First-principles data

Task: estimate the r²SCAN result for tetragonal Al6VMo (P4/mmm, no. 123).
Answer: cell volume V 117.3 Å³ and number of formula units Z 1

Q: What does r²SCAN give for AlTa4C3 MAX phase?
A: The cell volume V (Z = 2) is 204.5 Å³.